{"formula": "tetragonal Al2CS", "sg": "P-4m2, No. 115", "xc": "r2SCAN", "conventional cell volume (Z = 1) [Å³]": 60.68, "volume per atom [Å³]": 15.17}
{"formula": "tetragonal niobium zirconium oxide (NbZrO4)", "sg": "P-4m2, No. 115", "xc": "PBE", "volume of the conventional unit cell (Z = 1) [Å³]": 66.82}
{"formula": "monoclinic Cd2Y2RbKAs4", "sg": "Cm, No. 8", "xc": "PBEsol", "volume of the unit cell [Å³]": 527.4, "number of formula units Z": 2}
{"formula": "monoclinic gold chloride (AuCl3)", "sg": "P21/c, No. 14", "xc": "HSE06+D3", "unit cell volume (16 atoms) [Å³]": 456.5}